Computed values

CdNa2KH5 [Immm]
functional: AM05
unit-cell volume (Z = 2): 266.3 Å³

InZnCuTi [F-43m]
functional: r²SCAN
unit cell volume: 250.8 Å³
number of formula units Z: 4

Pt3Co [Pm-3m]
functional: BEEF-vdW
volume of the conventional unit cell: 60.04 Å³
number of atoms in the cell: 4

ReRbO4 [I41/a]
functional: r²SCAN+rVV10
cell volume V: 433.2 Å³
number of formula units Z: 4

ordered In0.75Ga0.25Te0.75Se0.25 [Pm]
functional: HSE06+D3
conventional cell volume (16 atoms): 537.7 Å³
volume per atom: 33.60 Å³

MoK2OCl5 [I4mm]
functional: HSE06
conventional cell volume (Z = 2): 484.6 Å³

Mn3Li5P4 [P-42m]
functional: r²SCAN
volume of the unit cell: 194.4 Å³
number of atoms in the cell: 12

Cs2RbVO3 [P21/c]
functional: PBE+U
volume of the unit cell (28 atoms): 674.8 Å³

AcAs [Fm-3m]
functional: r²SCAN
volume of the conventional unit cell: 267.5 Å³
number of atoms in the cell: 8
volume per atom: 33.44 Å³

Li2K2SSe [P4mm]
functional: PBEsol
cell volume: 134.1 Å³
number of formula units Z: 1

BaAg2S2 [I41/amd]
functional: HSE06
conventional cell volume: 544.5 Å³
number of atoms in the cell: 20

NbTaSi2P2 [P4mm]
functional: PET-OMAD-S (machine-learned potential)
unit cell volume: 88.98 Å³
number of formula units Z: 1

OsInGa2 [P42nm]
functional: r²SCAN
unit cell volume (Z = 4): 314.1 Å³

D022 Al3Nb [I4/mmm]
functional: BEEF-vdW
unit-cell volume: 127.8 Å³
number of formula units Z: 2
volume per atom: 15.97 Å³

hcp Ta [P63/mmc]
functional: LDA
unit-cell volume (2 atoms): 35.19 Å³
volume per atom: 17.59 Å³

Co4V3TiGe4 [Pm]
functional: r²SCAN
unit-cell volume: 153.7 Å³
number of atoms in the cell: 12

Ca2BVO6 [R3]
functional: PBEsol
conventional cell volume (hexagonal axes, Z = 3): 341.0 Å³

TiZnNa2Te4 [I-4]
functional: PBEsol
unit cell volume: 544.3 Å³
number of formula units Z: 2

MnAg2F6 [P42/mnm]
functional: r²SCAN+U
cell volume V: 262.8 Å³
number of atoms in the cell: 18

Zr7Zn [P-6m2]
functional: PBEsol
volume of the conventional unit cell (Z = 1): 170.4 Å³
volume per atom: 21.30 Å³

Sn2SrGe2 [P-3m1]
functional: WC
conventional cell volume (5 atoms): 138.2 Å³

RuYSb2 [P4/nmm]
functional: PBEsol
volume of the conventional unit cell (Z = 2): 177.7 Å³

Pd6ScLa [P4/mmm]
functional: r²SCAN
cell volume V: 136.9 Å³
number of formula units Z: 1
volume per atom: 17.11 Å³

Zr2As [C2/m]
functional: r²SCAN
cell volume (Z = 4): 244.9 Å³

Cu3Sn5O8 [P4mm]
functional: rev-vdW-DF2
volume of the conventional unit cell: 264.3 Å³
number of formula units Z: 1

LiTiPdIn [F-43m]
functional: SevenNet-l3i5 (machine-learned potential)
cell volume: 258.7 Å³
number of formula units Z: 4

MgCaO2 [P4/nmm]
functional: HSE06
conventional cell volume: 101.5 Å³
number of atoms in the cell: 8
volume per atom: 12.69 Å³

Al2Co2Si [P-3m1]
functional: r²SCAN
unit-cell volume: 63.33 Å³
number of atoms in the cell: 5
volume per atom: 12.67 Å³

Ir2TaMg [P4/mmm]
functional: LDA
volume of the conventional unit cell: 60.04 Å³
number of atoms in the cell: 4

Cs3RhF6 [C2/m]
functional: optB88-vdW
cell volume V (20 atoms): 424.0 Å³

MoPt2-type Pt2V
functional: r²SCAN
unit-cell volume (6 atoms): 86.43 Å³
volume per atom: 14.40 Å³

GaPt5Sc6 [Cmmm]
functional: r²SCAN
volume of the unit cell: 430.3 Å³
number of formula units Z: 2